Computed values

Within SevenNet-l3i5 (machine-learned potential), Hf₂OZn [Cmcm] (remark: doubtful: it relaxed to a cell whose proportions differ from the given one's by over 8%) is found to have a volume of 15.3 Å³ per atom. Within DFT (r2SCAN), the (001) As₂Ba₂HfLa₂O₈Ru₂Sc₂ surface [I4/mmm] is found to have a surface energy γ of 0.98 J/m². Within DFT (r2SCAN), Ag2HfF6 [P21/c] is found to have a C44 of 6.6 GPa, a C55 of 7.5 GPa, a C66 of 6.3 GPa, a C15 of 4.7 GPa, a C25 of 5.0 GPa and a C35 of 3.3 GPa. Ca2BiO2(AsO4) [Cmc21] (at 600 K) was studied in DFT (r2SCAN), where its median speed of the phonons responsible for heat conduction along the hardest heat-flow direction equals 1.7 km s⁻¹ and its median lifetime of heat-carrying phonons along the direction of lowest thermal conductivity equals 2.2 ps.